* tetragonal ZnPd₂Mo (I4/mmm): MACE-MPA-0 (machine-learned potential) cell volume V 119.8 Å³, number of atoms in the cell 8
* Na2CdMnCl6 (R3): PET-OMat-S (machine-learned potential) cell volume V (hexagonal axes, 30 atoms) 731.7 Å³